First-principles data

When orthorhombic SnIn$_2$K$_2$O$_6$ (space group Cmcm, no. 63) is calculated with r2SCAN, the total magnetic moment is 0.00 μB/formula unit.
We ran r2SCAN on trigonal SrBe$_2$P$_2$O$_8$ (space group P321, no. 150) and found that its total spin moment is 0.00 μB/formula unit.
When rhombohedral MoAg$_2$Br$_6$ (space group R$\bar{3}$, no. 148) is calculated with SCAN+rVV10, the magnetic moment is 2.00 μB/formula unit.
We ran r2SCAN on cubic CoMn$_3$Si (space group P2$_1$3, no. 198) and found that its net moment per formula unit is 3.42 μB.
We ran HSE06+D3 on C2H4As4O4 (space group P21/m) and found that its total magnetic moment is 0.00 μB per formula unit.
We ran r2SCAN on hexagonal Pt$_2$Co$_3$La (space group P6/mmm, no. 191) (remark: the magnetic order is undecided) and found that its magnetic moment is 5.78 μB/formula unit.
We ran PBEsol on Ba2Cu2CoO2Se2 (space group I4/mmm) (remark: another spin order may be lower) and found that its magnetic moment is 2.08 μB per formula unit.
When tetragonal Gd$_3$Si$_2$ (space group P4/mbm, no. 127) is calculated with r2SCAN (remark: another spin order may be lower), the total spin moment per formula unit is 23.78 μB.
When tetragonal Pd$_4$LaTe$_2$ (space group P4$_2$/mnm, no. 136) is calculated with r2SCAN, the net moment is 0.00 μB/formula unit.
We ran r2SCAN on perovskite yttrium orthochromite (remark: not the ground state) and found that its magnetic moment is 3.0 μB/formula unit.
When orthorhombic xenon(II) bromide (XeBr$_2$) (space group Cmmm, no. 65) is calculated with r²SCAN+rVV10, the total spin moment is 0.00 μB per formula unit.
When triclinic Ti$_2$VTaSe$_8$ (space group P$\bar{1}$, no. 2) is calculated with r2SCAN (remark: another spin order may be lower), the total magnetic moment is 2.03 μB/formula unit.
We ran r2SCAN on orthorhombic Ga$_4$InZn$_3$Cd$_2$As$_5$S$_5$ (space group Pmm2, no. 25) and found that its total magnetic moment is 0.00 μB per formula unit.
When monoclinic Ni$_2$TcNb$_5$B$_6$ (space group Cm, no. 8) is calculated with r2SCAN, the magnetic moment is 0.00 μB/formula unit.
When orthorhombic Pd$_6$CoFe$_5$ (space group Immm, no. 71) is calculated with GAM (remark: another spin order may be lower), the magnetic moment is 19.71 μB/formula unit.
When monoclinic VCr$_4$FeS$_8$ (space group P2/m, no. 10) is calculated with HSE06, the total spin moment is 0.00 μB/formula unit.